We ran PBEsol on CaZnP (C2/m) and found that its unit cell volume is 246.4 Å³ and its number of atoms in the cell is 12.
When Mn₄Ru₂TlTe₂ (P4/nmm) is calculated with r2SCAN, the unit cell volume (Z = 2) is 377.5 Å³ and the volume per atom is 20.97 Å³.